Calculated properties

Formula  Symmetry  Functional  Volume of the unit cell [Å³]  Number of formula units Z
Sr2MnPd4As3  P-4m2  r2SCAN meta-GGA  198.4  1
SnIrO4  Cmmm  r2SCAN meta-GGA  137.6  2